HgRuSc2 in P4/mmm, No. 123; r2SCAN; unit-cell volume: 75.44 Å³; number of atoms in the cell: 4
Cd11Mn3 in C2/m, No. 12; SevenNet-l3i5 (machine-learned potential); unit cell volume (28 atoms): 554.6 Å³; volume per atom: 19.81 Å³
Sn3SeS2 in C2/m; r2SCAN; volume of the conventional unit cell (12 atoms): 304.5 Å³; volume per atom: 25.38 Å³
Li9Mn7O16 in P-1; r2SCAN+U; cell volume V (Z = 1): 285.1 Å³
MgHgPb2P4 in I-4; PBEsol; conventional cell volume: 421.9 Å³; number of formula units Z: 2
GaSc3O in Pmmm, No. 47; r2SCAN; cell volume V: 83.95 Å³; number of formula units Z: 1
MgBa2As2 in Cmc21, No. 36; PBEsol; cell volume: 631.5 Å³; number of formula units Z: 4
InSbS3 in Pnma, No. 62; r2SCAN+rVV10; cell volume V: 473.4 Å³; number of formula units Z: 4